Computed values

lanthanum nickel gold antimonide La2Ni3AuSb4 in P-4m2, tetragonal by r²SCAN => permittivity at 633 nm (ε1) 0.68, permittivity at 633 nm (ε2) 18
SrAl2As2O7 in R32, rhombohedral by r²SCAN => highest polar longitudinal frequency 1087 cm-1
CaZrWO6 in P312 by r²SCAN => density 5.600 g/cm³, lattice constant a 5.348 Å, lattice constant c 4.922 Å
KY2CuS4 in Cmcm by r2SCAN+SOC (remark: The undoped crystal's own electrons and holes change the coefficient by 10 μV/K or more up to 10¹⁸ per cm³ at 900 K, and the second set's often at heavier doping and lower temperature too. Those values hang on the gap, and on giving electrons and holes the same relaxation time. r2SCAN usually makes a gap too narrow) => undoped Seebeck coefficient (a, 600 K) -347 μV/K, undoped Seebeck coefficient (a, 900 K) -316 μV/K, undoped Seebeck coefficient (b, 600 K) -1011 μV/K, undoped Seebeck coefficient (b, 900 K) -749 μV/K
intermetallic CsGa7 in R-3m, rhombohedral, positive charge carriers (holes) by HSE06+SOC => highest power factor over relaxation time (300 K) 0.13 ×10¹⁰ W/(m K² s), highest power factor over relaxation time (600 K) 0.15 ×10¹⁰ W/(m K² s), highest power factor over relaxation time (900 K) 0.073 ×10¹⁰ W/(m K² s)
hafnium palladium cobalt silicide HfPdCoSi2 in I-4m2, tetragonal by PET-OMat-S (machine-learned potential) => formation energy -0.68 eV/atom
Cs2Ti5O11 in C2/m by r²SCAN => elastic constant (C44) 49.5 GPa, elastic constant (C55) 25.9 GPa, elastic constant (C66) 20.9 GPa, elastic constant (C15) 2.7 GPa, elastic constant (C25) -2.6 GPa, elastic constant (C35) -26.5 GPa
LaGaOS2 in Pbcm, orthorhombic, Zr-on-La substitution by HSE06 => transition level above valence band (+1/0) 1.87 eV, transition level below conduction band (+1/0) 1.17 eV, transition level above valence band (0/-1) 2.51 eV, transition level below conduction band (0/-1) 0.53 eV
BaLaNO(100) slab in Pca21, orthorhombic, 3.7 Å thick layer by HSE06 => surface energy 0.58 J/m2
Ag2GeTe2Se in Cmc21, orthorhombic, positive charge carriers (holes) by HSE06+SOC => Seebeck coefficient at 300 K (doping 1e+18 per cm³) 579 μV/K, Seebeck coefficient at 300 K (doping 1e+19 per cm³) 382 μV/K, Seebeck coefficient at 300 K (doping 1e+20 per cm³) 194 μV/K, Seebeck coefficient at 300 K (doping 1e+21 per cm³) 43 μV/K
intermetallic CaAuZnAl2 in I4mm, tetragonal by r²SCAN => mean Bader charge (Ca) 1.42 e, mean Bader charge (Au) -2.50 e, mean Bader charge (Zn) -1.31 e, mean Bader charge (Al) 1.19 e
GaSH in P1, triclinic by r2SCAN+D3(BJ) => formation energy -0.54 eV/atom
ordered Rb0.5Li0.5Br in Immm, orthorhombic, ε_[100] = -1.5%, uniaxial by HSE06 => calculated smallest direct gap 5.473 eV
intermetallic CoPd4Cu in P4/mmm, tetragonal by r²SCAN => interband ε2 (0.5 eV) 63, interband ε2 (0.75 eV) 50, interband ε2 (1 eV) 40, interband ε2 (1.25 eV) 42, interband ε2 (1.5 eV) 32, interband ε2 (2 eV) 18
gold aluminum telluride AuAlTe2 in I-42d, tetragonal by HSE06 => calculated smallest direct gap 1.152 eV
Zr4TeO11 in P-1, triclinic by HSE06 => calculated least direct gap 4.11 eV, density 4.65 g/cm³